Calculated properties

Na3NbS4 [#43] by r²SCAN -> n-type DOS effective mass 1.5 mₑ, effective conduction band density of states (300 K) 4.6e+19 cm⁻³, energy separation between the two lowest conduction bands 0.04 eV, hole eff. mass 12 mₑ, mh* (DOS) 7.2 mₑ, effective density of states in the valence band at 300 K 4.9e+20 cm⁻³
Ge2O5Sr [#15], indium substituting for germanium (6-fold site), sublattice concentration 1/8 by LDA (remark: doubtful: it includes the strain energy of another functional's geometry) -> energy of substitution 2.04 eV
Ba2LaIn2Sb4 [C2/m] by r2SCAN+rVV10 -> bare conduction-electron plasma energy Ep 2.13 eV, smallest principal Drude plasma energy ħω_p 1.24 eV, lowest plasmon energy 11.15 eV, αs (opaque sample) 60 %, T_vis of a 10 nm film 32 %, hyperbolic bandwidth 0.00 eV
LiSiTe2 [#2] by r2SCAN+rVV10 -> calculated electronic band gap 1.21 eV
P63mc ZnS(10-10) [4H polytype] on Pnma SrV2O6(100) by r2SCAN+rVV10 -> work of separation W_sep 0.49 J/m^2, shortest interfacial contact distance 1.98 angstrom, interface dipole potential -0.11 eV
CoHf2Si2 [#12] by r²SCAN -> resistivity × MFP, worst axis 63.8 ×10⁻¹⁶ Ω m²
ZrCo6Ge6 [Immm] by r²SCAN -> occupation n_4d per Zr atom 3.3, Zr 4d-band center vs. EF (occupied states) -3.14 eV, occupation n_3d per Co atom 8.0, Co 3d-band center vs. EF (occupied states) -1.84 eV, occupation n_4s per Ge atom 1.4, Ge 4s-band center vs. EF (occupied states) -9.37 eV
Co3TiO8 [P21/c], (010) surface by r²SCAN -> electron work function 7.27 eV
Pt3Si [#62] by r²SCAN -> electronic density of states at the Fermi level N(EF) 0.23 per eV per atom
C6H7ClO3 [Pnma] by r2SCAN+rVV10 -> average electron effective mass 9.00 mₑ
Cd2Cl9Cs3Ge [#164] by r2SCAN+rVV10 -> occupation n_4p per Ge atom 1.5, occupation n_3p per Cl atom 5.7, occupied Cl 3p band center relative to the valence band maximum -2.48 eV
SrCuOsO5 [C2/c] by r²SCAN -> magnetisation μ0M 0.11 T, spin polarization P at the Fermi energy 91 %
Be3Ca2Cs2F12 [#198] by r²SCAN -> formation energy -3.69 eV per atom
LiORb [#129] by G₀W₀@r2SCAN -> calculated electronic energy gap Eg in the G0W0 approximation 4.47 eV
GaAs1−xSbx (x = 0.5)/InxAl1−xAs (x = 0.75) heterojunction, coherently strained to (001)-oriented InP by HSE06 with spin–orbit coupling -> conduction band offset (In0.75Al0.25As relative to GaAs0.5Sb0.5) -0.296 eV, valence band offset (GaAs0.5Sb0.5 relative to In0.75Al0.25As) 0.434 eV, calculated bandgap of GaAs0.5Sb0.5 0.741 eV, calculated bandgap of In0.75Al0.25As 0.878 eV
Rb3Se3Ti [#12] by r2SCAN+rVV10 -> main component Vzz of the EFG tensor at Ti 6.00 ×10²¹ V/m², Ti quadrupolar asymmetry parameter ηQ 0.75, magnitude of CQ(Ti) 35.9 MHz, highest ν_NQR(Ti) 7.23 MHz
Ba4SbTe2Cl [I4/mmm], (100) surface, 13.7 Å film by HSE -> mean NN distance 3.377 angstrom, slab thickness between the outermost nuclei 10.64 angstrom, shortest interatomic distance 3.239 angstrom
SnSrTe4Tl2 [#121] by PET-MAD-S 1.6 (machine-learned potential) -> formation energy -0.75 eV per atom
AuBr3Rb [#12] by r2SCAN+rVV10 and r2SCAN -> wavenumber ν̃ of the most intense IR line 237 1/cm, integrated intensity of the strongest infrared absorption band 32.6 km/mol, total infrared absorption intensity 237 km/mol, maximum polar LO phonon wavenumber 243 1/cm
CoSiTi [#62] by GGA-PBEsol -> calculated electronic band gap 0.00 eV
CoGe2NiY [#119] by r²SCAN -> volume scaling exponent of the magnetic moment 1.15, K 125 GPa
CrMnSi2Y [#119] by r²SCAN -> density of states N(E) averaged over approximately EF ± 0.4 eV 0.428 states/eV per atom, spin polarization near the Fermi level 6.49 %, maximum local spin moment 3.480 μB
SbSe2Zr2 [#166] by r2SCAN+rVV10 -> volume 25.5 Å^3/atom
AsCaLaTe [#160] by r2SCAN and r2SCAN+rVV10 -> εs 17.4